First-principles data

PtCu3 (space group P2/m) | LDA | unit cell volume (8 atoms): 95.92 Å³
LiScCuAl (space group F-43m) | HSE06 | cell volume V (Z = 4): 243.9 Å³
Zr5Bi3Sb (space group P63/mcm) | r²SCAN | unit cell volume (Z = 2): 421.4 Å³
Lu3TaO7 (space group P-1) | r²SCANh | cell volume (Z = 2): 278.3 Å³
PbHOBr (space group P63mc) | HSE06 | volume of the unit cell (8 atoms): 163.9 Å³ | volume per atom: 20.49 Å³
WSnSe4 (space group P3m1) | LDA | cell volume V: 132.6 Å³ | number of formula units Z: 1 | volume per atom: 22.11 Å³
C18H12P4 (space group P-1) | rVV10 | conventional cell volume: 425.7 Å³ | number of formula units Z: 1 | volume per atom: 12.52 Å³
ScFe4Al8 (space group I4/mmm) | r²SCAN | conventional cell volume (Z = 2): 368.4 Å³
RaZrS3 (space group P63/mmc) | r²SCAN+rVV10 | unit cell volume: 261.6 Å³ | number of formula units Z: 2
GaSc2AlO6 (space group R3) | PBEsol | volume of the unit cell (hexagonal axes, 30 atoms): 306.1 Å³
TaNb (space group Cmmm) | PBE | volume of the unit cell: 73.10 Å³ | number of formula units Z: 2
Rb2AuLiSe2 (space group C2/m) | PBEsol | unit cell volume (12 atoms): 407.2 Å³
Cs3Mn2O6 (space group R3m) | r²SCAN+U | unit-cell volume (hexagonal axes, 33 atoms): 662.6 Å³
MgF2 (space group Cmcm) | r²SCAN | unit cell volume (24 atoms): 306.5 Å³ | volume per atom: 12.77 Å³
Ni2Mn3Cr(PO4)6 (space group P1) | r²SCAN+U | volume of the unit cell: 415.1 Å³ | number of formula units Z: 1
Ba2PH (space group P4/nmm) | r²SCAN | unit cell volume (8 atoms): 220.8 Å³
AuAg3 (space group Pmmn) | PET-OMat-S (machine-learned potential) | unit cell volume (8 atoms): 142.6 Å³
LuTbFe4 (space group F-43m) | PET-OMat-S (machine-learned potential) | conventional cell volume: 374.5 Å³ | number of atoms in the cell: 24 | volume per atom: 15.61 Å³
Ta2Mo2O11 (space group R-3m) | r²SCAN+D4 | unit cell volume (hexagonal axes): 694.8 Å³ | number of formula units Z: 3
In2GaAlN4 (space group Cm) | PBE | volume of the unit cell: 215.8 Å³ | number of formula units Z: 2
Ag3Pt (space group Pm-3m) | PET-OMat-S (machine-learned potential) | unit cell volume: 68.12 Å³ | number of formula units Z: 1 | volume per atom: 17.03 Å³
ordered MgTe0.5S0.5 (space group P-4m2) | r²SCAN | cell volume V (4 atoms): 110.6 Å³
AlBN2 (space group Pm) | rev-vdW-DF2 | conventional cell volume: 38.30 Å³ | number of atoms in the cell: 4 | volume per atom: 9.574 Å³
Co4CuAgAl2 (space group Cmmm) | PET-OMat-S (machine-learned potential) | unit cell volume: 198.7 Å³ | number of formula units Z: 2
Ga2SbAs (space group Cm) | PET-OMat-S (machine-learned potential) | cell volume: 215.4 Å³ | number of formula units Z: 2 | volume per atom: 26.92 Å³
SrIrAl4Si2 (space group P4/mmm) | LDA | unit-cell volume (Z = 1): 143.1 Å³
Fe2RuTe3Se3 (space group P212121) | r²SCAN+rVV10 | volume of the unit cell: 672.1 Å³ | number of formula units Z: 4
FeCoNiAl (space group F-43m) | r²SCAN | volume of the unit cell: 187.0 Å³ | number of atoms in the cell: 16 | volume per atom: 11.69 Å³
Mo4AlSe8 (space group F-43m) | PBEsol | cell volume V: 1038 Å³ | number of atoms in the cell: 52
Cs2PdCl4 (space group P4/mmm) | PET-OMAD-S (machine-learned potential) | volume of the conventional unit cell (7 atoms): 251.6 Å³ | volume per atom: 35.94 Å³
TiReS3Se (space group P3m1) | PBE+D3(BJ) | unit cell volume: 218.9 Å³ | number of atoms in the cell: 12 | volume per atom: 18.24 Å³
YInSe3 (space group R3m) | r²SCAN+rVV10 | unit-cell volume (hexagonal axes): 429.1 Å³ | number of formula units Z: 3